DFT results

cubic La6Al2NO in No. 225 was studied in r²SCAN, where its cell volume V (Z = 4) equals 1039 Å³ and its volume per atom equals 25.97 Å³. hexagonal SnAl2 in No. 180 was studied in r²SCAN, where its cell volume V equals 180.3 Å³ and its number of atoms in the cell equals 9. Within MS1, InAl3P2As2 in Cmm2 is found to have a cell volume V of 369.5 Å³ and a number of atoms in the cell of 16. tetragonal Y2FeAl4Ge2 in No. 139 was studied in r²SCAN, where its cell volume V (18 atoms) equals 333.9 Å³. C3H3N7O3 in P-1 was studied in HSE06+D3, where its cell volume V (Z = 2) equals 352.5 Å³. rhombohedral SeO3 in No. 167 was studied in r2SCAN+rVV10, where its cell volume V (hexagonal axes) equals 225.6 Å³ and its number of atoms in the cell equals 24. Within HSE06, rhombohedral ThNF in No. 166 is found to have a cell volume V (hexagonal axes) of 281.0 Å³ and a number of atoms in the cell of 18. cubic BaGaO3 in No. 221 was studied in r2SCAN-L, where its cell volume V equals 64.59 Å³ and its number of formula units Z equals 1. Within r²SCAN, orthorhombic Pt3ZnPb2 in No. 63 is found to have a cell volume V (24 atoms) of 482.5 Å³ and a volume per atom of 20.10 Å³. Within PBEsol, rhombohedral SrMg2Zn2Ga2 in No. 166 is found to have a cell volume V (hexagonal axes, 21 atoms) of 436.7 Å³. Within r2SCAN+rVV10, orthorhombic BaAg2SiTe2Se2 in No. 42 is found to have a cell volume V of 913.3 Å³ and a number of formula units Z of 4. Within r²SCAN, Zn3MnSe4 in P-43m is found to have a cell volume V of 187.1 Å³ and a number of atoms in the cell of 8. Within EAM (force field), orthorhombic Ti2PdPt in No. 25 is found to have a cell volume V (Z = 1) of 65.53 Å³. Within PET-MAD-S 1.6 (machine-learned potential), cubic LiTaIrAl in No. 216 is found to have a cell volume V (16 atoms) of 230.6 Å³. orthorhombic PtAu4 in No. 71 was studied in r2SCAN+rVV10, where its cell volume V equals 167.5 Å³, its number of atoms in the cell equals 10 and its volume per atom equals 16.75 Å³. fluorite-type PbF2 was studied in PET-OMat-S (machine-learned potential), where its cell volume V (12 atoms) equals 215.4 Å³ and its volume per atom equals 17.95 Å³. Within LDA, monoclinic InAlS3 in No. 9 is found to have a cell volume V (20 atoms) of 450.3 Å³. Within PBEsol, GaAl3Sb4 in Pmm2 is found to have a cell volume V of 222.7 Å³ and a number of formula units Z of 1. La2InCuSi2 in P-6m2 was studied in MACE-MPA-0 (machine-learned potential), where its cell volume V equals 142.5 Å³ and its number of formula units Z equals 1. Within PBEsol, monoclinic Cd3Ga3Sb3SeS2 in No. 8 is found to have a cell volume V (Z = 2) of 652.2 Å³. KZnSb in P-6m2 was studied in PET-OMat-S (machine-learned potential), where its cell volume V equals 97.93 Å³, its number of atoms in the cell equals 3 and its volume per atom equals 32.64 Å³. GaAlSb2 in P21/m was studied in PET-MAD-S 1.6+D3(BJ) (machine-learned potential), where its cell volume V equals 231.5 Å³ and its number of formula units Z equals 2. Within PBEsol, Ca2SrTi3O9 in Amm2 is found to have a cell volume V of 347.0 Å³, a number of formula units Z of 2 and a volume per atom of 11.57 Å³. Within r2SCAN+D4, trigonal Au3IrI6 in No. 149 is found to have a cell volume V (Z = 1) of 328.2 Å³.